Calculated properties

| crystal | space group | system | method | remark | result | measured |
|---|---|---|---|---|---|---|
| CrCo5Ir6 | No. 71 | - | r²SCAN | - | abs(m_spin) on Cr (SOC) 2.46 Bohr magnetons; abs(m_spin) on Ir (SOC) 0.52 Bohr magnetons; total spin moment (SOC included) 9.74 μB per formula unit | - |
| ZrWCoSi2 | No. 119 | - | r²SCAN | - | lowest ω_opt(Γ) (< 0 if imaginary) 123.0 1/cm | - |
| amorphous Al3O3N | - | Si on Al's site | HSE06 | this method failed its lab check in oxides; a learned potential made the glass | standard deviation of the (+1/0) charge transition level above the VBM across sites 0.35 eV; standard deviation of the (0/-1) charge transition level above the VBM across sites 0.49 eV; standard deviation of the (+1/-1) charge transition level above the VBM across sites 0.32 eV | - |
| TaNb3S8 | C2/m | - | optB86b-vdW | - | density of states N(E) averaged over approximately EF ± 0.4 eV 0.518 states/eV per atom | - |
| MgRuPtSn | No. 47 | - | r²SCAN | - | rigidity modulus 74.7 GPa; Young's modulus 195 GPa; Poisson's ratio σ 0.30; ρ_calc 11.4 g/cc; bulk modulus B 166 GPa | - |
| LiNpBr5 | No. 15 | - | r2SCAN+U | - | ΔE_hull 40 meV/atom; ρ_calc 4.21 g/cc | - |
| CaAgMoCl6 | No. 163 | - | r2SCAN+U+rVV10 | - | ΔEf -1.6 eV/atom | - |
| V2Te | No. 139 | - | LDA | - | V/N 15 Å^3/atom | - |
| CuZn5Ga | No. 15 | - | r²SCAN | - | (ρλ)_max (worst transport axis) 18.1 ×10⁻¹⁶ Ω m² | - |
| wurtzite gallium(III) nitride | No. 186 | +3% shear, axes [0001] and [1-100] | PBEsol on HSE06 bands+SOC | - | 300 K electron mobility averaged over x, y and z 1726 cm2/V·s; direction-averaged hole drift mobility at 300 K 116.8 cm2/V·s | unstrained GaN (P63mc): hole mobility 0.001 m²/(V s) (298 K, low field); unstrained GaN (wurtzite, P63mc): electron mobility 1000 cm²/(V s) |
| AgAuZnGeTe4 | I-4 | 1 + 1 superlattice | PBEsol | - | calculated E_gap 0.0 eV | - |
| Mg4CdS5 | I-4m2 | Mg on Cd's site | HSE06 | - | (2+/0) level relative to the valence band maximum 0.00 eV; (2+/0) level's depth below the conduction band minimum 3.74 eV | - |
| SrCaCuO3 | No. 12 | at 300 kelvin | r²SCAN | - | phonon frequency below which 50% of the heat is carried 77 1/cm; phonon frequency below which 90% of the heat is carried 219 1/cm | - |
| 6H-CdI2 | P3m1 | - | r²SCAN | - | ordinary refractive index 2.257; index of refraction for c-polarized light 2.078 | CdI2 (phase not stated): refractive index 2.7 (at 600 nm) |
| RbUTiTe5 | No. 51 | - | r2SCAN+rVV10 | - | V/N 33 Å^3/atom | - |
| BaClBr | No. 166 | - | HSE06 | - | V/N 36 Å^3/atom | - |